Cs3H2F (Cmcm, No. 63); r²SCAN; unit-cell volume 724.5 Å³; number of formula units Z 4
Zn3Sc2Os (P4/mmm); SevenNet-0 (machine-learned potential); unit-cell volume (6 atoms) 100.5 Å³
TiNiGe (Pnma, No. 62); r²SCAN; unit-cell volume 164.5 Å³; number of formula units Z 4
Heusler Mn2VAl (Fm-3m, No. 225); PET-OMat-S (machine-learned potential); unit-cell volume 196.7 Å³; number of formula units Z 4
C15 YRh2; HSE06; unit-cell volume (24 atoms) 417.6 Å³
TaNb3Ru6 (Amm2, No. 38); PET-OMat-S (machine-learned potential); unit-cell volume 319.0 Å³; number of formula units Z 2
CoTaSe2Te2 (P-6m2, No. 187); rVV10; unit-cell volume (6 atoms) 141.2 Å³
NaMn3O4 (C2/m, No. 12); r²SCAN; unit-cell volume 173.6 Å³; number of formula units Z 2
ordered Sc0.875In0.125N (Cmmm, No. 65); PBE; unit-cell volume (32 atoms) 375.2 Å³
Fe3Al (Immm, No. 71); PET-OMat-S (machine-learned potential); unit-cell volume (Z = 2) 93.96 Å³
Na2Nb2MoS6 (R32, No. 155); r²SCAN; unit-cell volume (hexagonal axes, 33 atoms) 629.6 Å³
Zn3Ru (P63/mmc); PBEsol; unit-cell volume 105.9 Å³; number of formula units Z 2; volume per atom 13.23 Å³